DFT results

Crystal	Symmetry	Theory	Remark	Result
Zn2AsN3	Cmc21	DFT-PBEsol	-	unit cell volume 275.4 Å³; number of formula units Z 4
Pb2ZrSnO6	P4/mmm	DFT-PBEsol	-	unit cell volume (10 atoms) 138.9 Å³; volume per atom 13.89 Å³
LaCoPd2Ga4	R-3m	DFT (r2SCAN)	-	unit cell volume (hexagonal axes, 24 atoms) 418.1 Å³
I2O6Pb	P2_1	r2SCAN+rVV10	-	unit cell volume 279.4 Å³; number of atoms in the cell 18
Mn2IrPt2Al2	I4/mmm	DFT (r2SCAN)	-	unit cell volume 201.9 Å³; number of atoms in the cell 14
C40 TaSi2	P6222	DFT-PBEsol	-	unit cell volume (Z = 3) 128.6 Å³
Hf2Nb3Sn4TaZr2	C2	r2SCAN+D3(BJ)-ATM	-	unit cell volume 500.3 Å³; number of atoms in the cell 24
CuHf4RhTi3Zr3	R3m	DFT (r2SCAN)	-	unit cell volume (hexagonal axes) 705.1 Å³; number of atoms in the cell 36
BaI2·2H2O	C2/c	r2SCAN+rVV10	-	unit cell volume (Z = 4) 658.4 Å³
Cd6SSe5	P3m1	r2SCAN+D3(BJ)	-	unit cell volume 333.7 Å³; number of formula units Z 1; volume per atom 27.81 Å³
SnGeSi2O8	C2/m	PET-OMAD-S (machine-learned potential)	-	unit cell volume 222.0 Å³; number of formula units Z 2
Sc2TiZn6	P6/mmm	PET-OMat-S (machine-learned potential)	-	unit cell volume 151.1 Å³; number of formula units Z 1; volume per atom 16.79 Å³
O3SnZr	R-3	DFT (r2SCAN)	-	unit cell volume (hexagonal axes, 30 atoms) 547.2 Å³; volume per atom 18.24 Å³
C2Sn2Ti3	R-3m	DFT (r2SCAN)	-	unit cell volume (hexagonal axes) 311.2 Å³; number of formula units Z 3
W3Ti4MoSi8	Pm	DFT-PBEsol	-	unit cell volume 227.0 Å³; number of formula units Z 1
FeRhSb4	P2/m	DFT (r2SCAN)	-	unit cell volume (Z = 1) 132.1 Å³
Pd4PtSb3Sr2	P-4m2	DFT (r2SCAN)	-	unit cell volume 223.0 Å³; number of formula units Z 1; volume per atom 22.30 Å³
S	C2	DFT (LDA)	doubtful: it relaxed to a cell whose proportions differ from the given one's by over 8%	unit cell volume 124.4 Å³; number of atoms in the cell 6
B1 GaP	-	DFT-PBEsol	-	unit cell volume (8 atoms) 131.9 Å³; volume per atom 16.49 Å³
BiIn2Te3	Immm	r2SCAN+rVV10	-	unit cell volume 379.3 Å³; number of formula units Z 2
Nb3Rh	P4/mmm	DFT (r2SCAN)	-	unit cell volume 67.12 Å³; number of formula units Z 1
Li5NBr2	Immm	DFT (r2SCAN)	-	unit cell volume 274.6 Å³; number of atoms in the cell 16
TiW4SiB2	I4/mcm	DFT (r2SCAN)	-	unit cell volume (32 atoms) 399.0 Å³
Ta2W5	R-3m	HISS	-	unit cell volume (hexagonal axes, Z = 3) 341.4 Å³; volume per atom 16.26 Å³
Cd2Rh3Sr	P6/mmm	DFT (r2SCAN)	-	unit cell volume (Z = 1) 118.2 Å³; volume per atom 19.70 Å³
Ni2OsRe2W	P2_1/m	DFT (r2SCAN)	-	unit cell volume (12 atoms) 161.5 Å³; volume per atom 13.46 Å³
Ba2O6PuSb	I4/m	DFT (r2SCAN)	-	unit cell volume 314.6 Å³; number of formula units Z 2
BaBi3Fe3O12Ti	P1	DFT (r2SCAN)	-	unit cell volume 271.6 Å³; number of atoms in the cell 20
Cd3Hg3SSe5	P3m1	DFT-PBE	-	unit cell volume 355.1 Å³; number of atoms in the cell 12
face-centered cubic Pd	-	DFT (r2SCAN)	-	unit cell volume (4 atoms) 59.66 Å³
MgS3Te2Zn4	R3m	DFT-PBEsol	-	unit cell volume (hexagonal axes) 699.5 Å³; number of formula units Z 3
C12H11ClO4S	P-1	r2SCAN+rVV10	-	unit cell volume 596.2 Å³; number of atoms in the cell 58